DFT results

1. Sc4NiPt3Sb4 (P-43m): r2SCAN meta-GGA average linear CTE at 300 K 9.016 10⁻⁶/K, Grüneisen γ(300 K) 1.735, molar heat capacity at constant pressure and 300 K 286.3 J/(mol K), absolute entropy at 298.15 K 403.1 J/(mol K)
2. NiPSe4 (C2/m, monoclinic): r²SCAN+rVV10 ΔE_hull 66 meV atom⁻¹, energy of cohesion 3.38 eV per atom, electronic density of states at the Fermi level N(EF) 0.46 per eV per atom, bare Sommerfeld coefficient 6.42 mJ/(mol K²), density 5.56 g/cm³